With r²SCAN+U, we obtain for ZnMn2F6 (space group P42/mnm) a heat capacity at 50 K and constant volume of 38.7 J/(mol K), a heat capacity at 100 K and constant volume of 101.7 J/(mol K), a heat capacity at 200 K and constant volume of 171.0 J/(mol K), a heat capacity at 298 K and constant volume of 196.2 J/(mol K), a heat capacity at 600 K and constant volume of 216.9 J/(mol K) and a heat capacity at 1000 K and constant volume of 221.4 J/(mol K).
With r²SCAN+U, we obtain for NiCrO(PO₄) (space group C2/c) a heat capacity at 50 K and constant volume of 11.2 J/(mol K), a heat capacity at 100 K and constant volume of 44.8 J/(mol K), a heat capacity at 200 K and constant volume of 100.0 J/(mol K), a heat capacity at 298 K and constant volume of 132.8 J/(mol K), a heat capacity at 600 K and constant volume of 174.4 J/(mol K) and a heat capacity at 1000 K and constant volume of 189.6 J/(mol K).
Calculations on Sc₆PSe₂S₃ (space group C2/m) with r²SCAN yield an energy above hull (E_hull) of 27 meV/atom, a cohesive energy (E_coh) of 5.43 eV per atom, a DOS(EF) of 0.39 per eV per atom, a bare Sommerfeld coefficient of 10.9 mJ/(mol K²) and a D_calc of 4.09 g/cm³.
Calculations on La₈CoGa₂ (space group C2/m) with r²SCAN yield an energy above hull (E_hull) of 37 meV/atom, a cohesive energy (E_coh) of 4.06 eV per atom, a DOS(EF) of 0.80 per eV per atom, a bare Sommerfeld coefficient of 20.7 mJ/(mol K²) and a D_calc of 6.62 g/cm³.
Calculations on Y3Ni2Zn9 (space group Immm) with r²SCAN+DMFT at 600 K with a fixed double counting yield a magnetic-ion share of the DMFT DOS at the gap edge where that share is smaller (0 if gapless or if a wide band sets the gap) of 0.00 % and an electronic heat capacity coefficient by DMFT of 22.8 mJ/(mol K²).
With r²SCAN+U, we obtain for Sr4Mn3O10 (space group Cmce) a heat capacity at 50 K and constant volume of 60 J/(mol K), a heat capacity at 100 K and constant volume of 148 J/(mol K), a heat capacity at 200 K and constant volume of 269 J/(mol K), a heat capacity at 298 K and constant volume of 332 J/(mol K), a heat capacity at 600 K and constant volume of 396 J/(mol K) and a heat capacity at 1000 K and constant volume of 413 J/(mol K).
With r²SCAN, we obtain for MgAg₁₂Al₆ (space group R-3) an energy above hull (E_hull) of 25 meV/atom, a cohesive energy (E_coh) of 3.09 eV per atom, a DOS(EF) of 0.24 per eV per atom, a bare Sommerfeld coefficient of 10.8 mJ/(mol K²) and a D_calc of 7.81 g/cm³.
Calculations on Fe5Pt6Cu (space group Cmmm) with r²SCAN yield an energy above hull (E_hull) of 13 meV/atom, a cohesive energy (E_coh) of 5.43 eV per atom, a DOS(EF) of 0.45 per eV per atom, a bare Sommerfeld coefficient of 12.8 mJ/(mol K²), a D_calc of 15.06 g/cm³ and a formation energy per atom including spin-orbit coupling of -0.308 eV per atom.
Calculations on TaNbVWTe8 (space group Cm) (+1.5% biaxial strain in the (100) plane) with PBEsol+DMFT yield an electronic specific heat coefficient of 38.33 mJ/(mol K²).
With PBEsol+DMFT, we obtain for Zr3FeRh2 (space group P4/mmm) an electronic specific heat coefficient of 24.414 mJ/(mol K²).
Calculations on CaIr₆Si₄ (space group P-6m2) with r²SCAN, quasi-harmonic to first order, at constant pressure, with the electrons' part, if any yield a heat capacity at constant pressure at room temperature (r2SCAN) of 252 J/(mol K).
With ab initio molecular dynamics (r²SCAN, at a learned potential's melting point), we obtain for Zr₃Ni₄Si₄ (space group Immm) a melting enthalpy ΔHm from first-principles molecular dynamics of 422 kJ/mol, a (V_liquid − V_solid)/V_solid at Tm of 6.6 %, a volume per atom of the crystalline phase at the predicted melting temperature (DFT-MD) of 15.23 Å^3/atom, a mass density of the liquid phase from first-principles molecular dynamics at the computed melting point of 5.77 g/cm³, an atom-averaged self-diffusivity of the melt at the predicted melting point from first-principles molecular dynamics of 1.8 10⁻⁵ cm²/s and a liquid-phase Fermi-level DOS from first-principles molecular dynamics at the computed melting point of 0.63 per eV and atom.
Calculations on MoB₂ (space group Pmmn) with PET-OMAD-S (machine-learned potential) yield a lowest optical phonon frequency at Γ (imaginary shown as negative) of 186.1 cm⁻¹, an average linear thermal expansion coefficient at room temperature of 4.879 ppm/°C, a heat-capacity-weighted average of the mode Grüneisen parameters at room temperature of 1.365, a CP(T = 300 K) of 48.78 J/(mol K) and a S_298.15 of 37.47 J/(mol K). Experiment gives MoB2 (phase not stated) a linear thermal expansion coefficient of 7.7 10⁻⁶/K.
Calculations on Pd3Ga (space group P4/mbm) with r²SCAN yield an energy above hull (E_hull) of 14 meV/atom, a cohesive energy (E_coh) of 4.28 eV per atom, a DOS(EF) of 0.45 per eV per atom, a bare Sommerfeld coefficient of 4.28 mJ/(mol K²) and a D_calc of 10.93 g/cm³.
Calculations on K₃SbS₄ (space group Cmc2₁) with r²SCAN+rVV10 yield a 50 K vibrational entropy of 43.2 J/(mol K), a 100 K vibrational entropy of 112.8 J/(mol K), a 200 K vibrational entropy of 220.0 J/(mol K), a 298 K vibrational entropy of 291.2 J/(mol K), a 600 K vibrational entropy of 425.6 J/(mol K) and a 1000 K vibrational entropy of 526.4 J/(mol K).
With r²SCAN, we obtain for Th₂MgRuTl (space group P2₁/m) an energy above hull (E_hull) of 0.0 meV/atom, a cohesive energy (E_coh) of 4.76 eV per atom, a DOS(EF) of 0.59 per eV per atom, a bare Sommerfeld coefficient of 6.95 mJ/(mol K²), a D_calc of 9.96 g/cm³ and a formation energy per atom including spin-orbit coupling of -0.390 eV per atom.
Calculations on the (001) surface of IrRh (space group Pmmn) (10.8 Å film) with PBEsol+DMFT yield an electronic specific heat coefficient of 6.910 mJ/(mol K²).
Calculations on VFeNiRh (space group Pmmm) with r²SCAN yield an energy above hull (E_hull) of 0.0 meV/atom, a cohesive energy (E_coh) of 5.15 eV per atom, a DOS(EF) of 0.43 per eV per atom, a bare Sommerfeld coefficient of 4.08 mJ/(mol K²) and a D_calc of 9.03 g/cm³.
With PBEsol+DMFT, we obtain for CrFe5Al4 (space group P4/mmm) (+0.75% uniaxial strain along [001]) an electronic specific heat coefficient of 47.97 mJ/(mol K²).
Calculations on Sr₃BN₃ (space group P4/mmm) with r²SCAN yield a 50 K vibrational entropy of 14.7 J/(mol K), a 100 K vibrational entropy of 53.9 J/(mol K), a 200 K vibrational entropy of 124.6 J/(mol K), a 298 K vibrational entropy of 177.1 J/(mol K), a 600 K vibrational entropy of 282.1 J/(mol K) and a 1000 K vibrational entropy of 366.1 J/(mol K).
Calculations on Hf₂CN (space group R-3m) with r²SCAN, harmonic yield a r2SCAN ratio of the top to the bottom of the first phonon gap (1 if gapless) of 1.95, an E_ZPE (r2SCAN) of 63.8 meV/atom and a r²SCAN-calculated S_vib at 298 K of 84.4 J/(mol K).
With PBEsol+DMFT, we obtain for gamma-MoC an electronic specific heat coefficient of 1.030 mJ/(mol K²). In the lab, MoC (phase not stated) shows a Sommerfeld coefficient of 4.4 mJ/(mol K²) (nearly stoichiometric, composition closest to 1:1).
With r²SCAN, we obtain for La₂Zn₄InAl₃ (space group P-4m2) an energy above hull (E_hull) of 29 meV/atom, a cohesive energy (E_coh) of 3.17 eV per atom, a DOS(EF) of 0.29 per eV per atom, a bare Sommerfeld coefficient of 6.9 mJ/(mol K²) and a D_calc of 5.93 g/cm³.
With r²SCAN+rVV10, we obtain for FrYbCuS₃ (space group Cmcm) an energy above hull (E_hull) of 18 meV/atom, a DOS(EF) of 0.50 per eV per atom, a bare Sommerfeld coefficient of 7.08 mJ/(mol K²), a D_calc of 5.92 g/cm³ and a formation energy per atom including spin-orbit coupling of -1.377 eV per atom.